Calculated properties

compound	space group	functional	result
tetragonal Pd$_{4}$AuIn$_{6}$	P4/mmm	GGA-PBE	volume of the conventional unit cell 218.8 Å³; number of atoms in the cell 11
2H-CuGaO$_{2}$	-	PBEsol+D4	unit cell volume (Z = 2) 85.75 Å³; volume per atom 10.72 Å³
tetragonal V$_{8}$Ru$_{3}$Pd	P4/mmm	r²SCAN	volume of the conventional unit cell 161.3 Å³; number of formula units Z 1
3C-GeC	-	r²SCAN	unit cell volume 96.60 Å³; number of formula units Z 4
hexagonal Mg$_{3}$Rh$_{2}$PdIn$_{3}$	P$\bar{6}$2m	HISS	unit cell volume (Z = 1) 157.7 Å³; volume per atom 17.52 Å³
SrVSi2O6	C2/c	r²SCAN+U	unit cell volume (Z = 4) 474.0 Å³
Ca2HfO4	Pbam	HSEsol	unit cell volume 179.2 Å³; number of atoms in the cell 14; volume per atom 12.80 Å³
TiIrAgCu	F-43m	HSE12s	unit cell volume (Z = 4) 233.6 Å³; volume per atom 14.60 Å³
LaYPS	R3m	MACE-MPA-0 (machine-learned potential)	conventional cell volume (hexagonal axes) 290.7 Å³; number of formula units Z 3
monoclinic GaNbI$_{8}$	C2/m	r²SCAN+U	unit cell volume (Z = 4) 1746 Å³
tetragonal BaMg$_{3}$La$_{2}$	P4/mmm	r²SCAN	unit-cell volume 207.7 Å³; number of formula units Z 1
hexagonal InGa$_{2}$P$_{3}$	P6$_{3}$mc	r²SCAN+SOC	unit cell volume (12 atoms) 264.4 Å³
tetragonal Nb$_{4}$VGeB$_{2}$	I4/mcm	r²SCAN	volume of the unit cell 441.6 Å³; number of atoms in the cell 32
rhombohedral Li$_{4}$PmHo$_{3}$Se$_{8}$	R$\bar{3}$m	r²SCAN	cell volume V (hexagonal axes, Z = 3) 1118 Å³; volume per atom 23.29 Å³
GaAl3O6	Cm	GGA-PBE	unit cell volume 200.6 Å³; number of atoms in the cell 20
TaNbAsP	Pmm2	vdW-DF3-opt1	unit cell volume 132.2 Å³; number of formula units Z 2